Sc2CrVO6 [R3]; r2SCAN+U; elastic constant (C15) -9.4 GPa
BaCu13 intermetallic [No. 226]; r2SCAN meta-GGA; elastic constant (C11) 168 GPa; elastic constant (C12) 82.6 GPa; elastic constant (C44) 40.7 GPa
TbNiAl2 intermetallic [No. 63]; r2SCAN meta-GGA; elastic constant (C44) 65.4 GPa; elastic constant (C55) 103 GPa; elastic constant (C66) 53.9 GPa
La3Mg7Ga4 intermetallic [No. 12]; r2SCAN meta-GGA; elastic constant (C44) 50.0 GPa; elastic constant (C55) 22.6 GPa; elastic constant (C66) 45.4 GPa; elastic constant (C15) -3.2 GPa; elastic constant (C25) -3.7 GPa; elastic constant (C35) 12.4 GPa
europium rhodium carbide EuRh3C [No. 221]; r2SCAN meta-GGA; elastic constant (C11) 296 GPa; elastic constant (C12) 141 GPa; elastic constant (C44) 61.1 GPa
V4ZnC2P [No. 187]; r2SCAN meta-GGA; elastic constant (C11) 376 GPa; elastic constant (C12) 91.5 GPa; elastic constant (C13) 114 GPa; elastic constant (C33) 321 GPa; elastic constant (C44) 140 GPa
strontium zirconium molybdenum oxide Sr2ZrMoO6 [No. 14]; r2SCAN+U; elastic constant (C44) 79.6 GPa; elastic constant (C55) 71.4 GPa; elastic constant (C66) 90.4 GPa; elastic constant (C15) -0.1 GPa; elastic constant (C25) 0.2 GPa; elastic constant (C35) -2.4 GPa
Mn(N2H4)(SO4) [No. 56]; r2SCAN meta-GGA; elastic constant (C44) 22.4 GPa; elastic constant (C55) 26.7 GPa; elastic constant (C66) 28.9 GPa